DFT results

Compound  Symmetry  Theory  Mean distance d_avg of the 4 nearest atoms from the Pb site [Å]
Sn5Pb4Si  Cm  r2SCAN meta-GGA  2.897